Simulation summary

Ca2Cu3Ga (P63/mmc) was studied in r²SCAN, where its ε″ (interband, 3 eV) equals 8.6 and its ε″ (interband, 5 eV) equals 5.0. Within r²SCAN, Cu<sub>2</sub>Au<sub>4</sub>Zn<sub>3</sub> (C2/m) is found to have an ε″ (interband, 3 eV) of 9.8 and an ε″ (interband, 5 eV) of 4.8. Ag<sub>7</sub>In<sub>2</sub>Sn<sub>2</sub> (C2/m) was studied in r²SCAN, where its ε″ (interband, 0.5 eV) equals 118, its ε″ (interband, 0.75 eV) equals 76, its ε″ (interband, 1 eV) equals 53, its ε″ (interband, 1.25 eV) equals 38, its ε″ (interband, 1.5 eV) equals 28 and its ε″ (interband, 2 eV) equals 19. MoCr (Pm-3m) was studied in r²SCAN, where its ε″ (interband, 3 eV) equals 32 and its ε″ (interband, 5 eV) equals 14. Within r²SCAN, Mg<sub>3</sub>Ag<sub>2</sub>In (P4/mmm) is found to have an ε″ (interband, 0.5 eV) of 44, an ε″ (interband, 0.75 eV) of 43, an ε″ (interband, 1 eV) of 63, an ε″ (interband, 1.25 eV) of 44, an ε″ (interband, 1.5 eV) of 27 and an ε″ (interband, 2 eV) of 14. LaNi<sub>2</sub>Cu (R-3m) was studied in r²SCAN, where its ε″ (interband, 0.5 eV) equals 58, its ε″ (interband, 0.75 eV) equals 39, its ε″ (interband, 1 eV) equals 36, its ε″ (interband, 1.25 eV) equals 41, its ε″ (interband, 1.5 eV) equals 35 and its ε″ (interband, 2 eV) equals 21. Within r²SCAN, Sc<sub>3</sub>RhC<sub>4</sub> (Immm) is found to have an ε″ (interband, 3 eV) of 12 and an ε″ (interband, 5 eV) of 9.0. Within r²SCAN, ordered LaPd<sub>2</sub>As<sub>0.5</sub>P<sub>1.5</sub> (P-4m2) is found to have an ε″ (interband, 0.5 eV) of 60, an ε″ (interband, 0.75 eV) of 47, an ε″ (interband, 1 eV) of 33, an ε″ (interband, 1.25 eV) of 17, an ε″ (interband, 1.5 eV) of 13 and an ε″ (interband, 2 eV) of 11. Within r²SCAN, WIr2Pt (Ama2) is found to have an ε″ (interband, 3 eV) of 34 and an ε″ (interband, 5 eV) of 12. Within r²SCAN, Ca2PdAuP2 (P-6m2) is found to have an ε″ (interband, 0.5 eV) of 0.21, an ε″ (interband, 0.75 eV) of 15, an ε″ (interband, 1 eV) of 15, an ε″ (interband, 1.25 eV) of 8.3, an ε″ (interband, 1.5 eV) of 6.6 and an ε″ (interband, 2 eV) of 9.2. YSc<sub>5</sub>Pd<sub>6</sub> (Cmmm) was studied in r²SCAN, where its ε″ (interband, 3 eV) equals 4.3 and its ε″ (interband, 5 eV) equals 13. ScSn (I41/amd) was studied in r²SCAN, where its ε″ (interband, 3 eV) equals 20 and its ε″ (interband, 5 eV) equals 9.3. W<sub>2</sub>RhPt<sub>2</sub> (C2/m) was studied in r²SCAN, where its ε″ (interband, 3 eV) equals 23 and its ε″ (interband, 5 eV) equals 11. Ca<sub>3</sub>Cu<sub>2</sub>Si<sub>4</sub> (C2/m) was studied in r²SCAN, where its ε″ (interband, 3 eV) equals 10 and its ε″ (interband, 5 eV) equals 6.9. Sc<sub>2</sub>RhGa<sub>2</sub> (C2/m) was studied in r²SCAN, where its ε″ (interband, 3 eV) equals 12 and its ε″ (interband, 5 eV) equals 9.0. PdIn<sub>6</sub>Ge<sub>2</sub> (P-62m) was studied in r²SCAN, where its ε″ (interband, 3 eV) equals 11 and its ε″ (interband, 5 eV) equals 3.4.